DFT results

Calculations on HfRh4Al3 (space group R-3m) with r2SCAN yield a volume of the conventional unit cell (hexagonal axes) of 343.2 Å³ and a number of formula units Z of 3. Calculations on La2YLuO6 (space group P3m1) with PBEsol yield a conventional cell volume (10 atoms) of 144.6 Å³ and a volume per atom of 14.46 Å³. Calculations on In2AlAs3 (space group P3m1) with LDA yield a unit-cell volume of 153.2 Å³, a number of formula units Z of 1 and a volume per atom of 25.54 Å³. Calculations on Al5GaN6 (space group C2/m) with PBEsol yield a cell volume V of 203.3 Å³ and a number of formula units Z of 2. With PBEsol, we obtain for KLiTe (space group P4/nmm) a volume of the unit cell of 174.7 Å³, a number of formula units Z of 2 and a volume per atom of 29.12 Å³. Calculations on Sr2FeAuS4 (space group Pm) with r2SCAN yield a volume of the conventional unit cell of 192.2 Å³ and a number of formula units Z of 1. Calculations on Zn4TaNbN6 (space group Cm) with r2SCAN50 yield a unit cell volume (24 atoms) of 297.9 Å³ and a volume per atom of 12.41 Å³. With r2SCAN, we obtain for AgCO2 (space group P2_1/c) a volume of the unit cell (16 atoms) of 194.6 Å³ and a volume per atom of 12.16 Å³. With r2SCAN, we obtain for Be3PbS3Se (space group P3m1) a volume of the conventional unit cell (Z = 1) of 151.2 Å³. With MACE-MPA-0 (machine-learned potential), we obtain for SrMgZnIn2 (space group I-4m2) a unit-cell volume (10 atoms) of 267.5 Å³ and a volume per atom of 26.75 Å³. Calculations on Gd7Rh3 (space group P6_3mc) with r2SCAN yield a conventional cell volume of 527.4 Å³ and a number of formula units Z of 2. With r2SCAN, we obtain for RuCu4Al2 (space group I4mm) a unit-cell volume (14 atoms) of 180.2 Å³. With SCAN, we obtain for InAlP2 (space group I-42d) a cell volume of 363.7 Å³ and a number of formula units Z of 4. Calculations on LiMnRuCl6 (space group P312) with r2SCAN+U+rVV10 yield a unit cell volume of 193.3 Å³ and a number of formula units Z of 1. Calculations on ScGaO3 (space group R32) with PBEsol yield a volume of the conventional unit cell (hexagonal axes) of 322.7 Å³ and a number of atoms in the cell of 30. Calculations on HfSnTe3 (space group Fddd) with r2SCAN yield a unit cell volume (80 atoms) of 2724 Å³ and a volume per atom of 34.05 Å³.